Hf2MoPt (Fm-3m) by r²SCAN → compression modulus 189 GPa
TaMoSe2S2 (#187) by r²SCAN+rVV10 → average volume per atom 20 Å^3/atom
MnSn2 (I4/mcm) by revPBE+D3 → lattice parameter a 6.519 Å, cell length c 5.321 Å; vs observed: a = 6.659, c = 5.447 Å (C16)
CsGdMnSe3 (#63) by r²SCAN+rVV10 → max. atomic-sphere spin moment ms 6.99 Bohr magnetons, ΔE (lowest non-altermagnetic order minus lowest altermagnetic order) -15 meV per magnetic atom